Calculations on HfTa2P [Cmcm] with DFT-r2SCAN yield a density of states at the Fermi energy including spin-orbit interaction of 0.41 per eV per atom and a cohesion energy calculated with SO coupling of 6.91 eV atom⁻¹.